Calculated properties

When RbCmSe2 (R-3m) is calculated with r²SCAN+rVV10, the net moment is 0.00 μB per formula unit.
When CsCmMo2O8 (Pccm, no. 49) is calculated with r2SCAN meta-GGA, the net moment is 0.00 μB per formula unit.